AgGaMg2S4 (I-42m, no. 121) was studied in AMSET without the carriers' screening of phonons (r²SCAN's bands fitted to HSE06's, with spin-orbit coupling), where its share of polar phonons in the pure crystal's scattering of holes at 600 K equals 93 %, its ratio of the best axis's peak power factor with holes at 600 K by AMSET to the worst axis's at that doping equals 2.8, its peak power factor with holes at 600 K by AMSET along the best axis equals 6.4 μW/(cm K²), its conductivity with 10¹⁹ holes per cm³ at 600 K by AMSET equals 1 S/cm and its mobility with 10¹⁹ holes per cm³ at 600 K by AMSET equals 1 cm²/(V s).
Within hybrid DFT (HSE06), ordered HgS0.4Se0.2Te0.4 (C2/m, no. 12) (in the unit cell of Sn5S2SeTe2) is found to have a density of states within about 0.2 eV of the Fermi level of 0.164 states/eV per atom.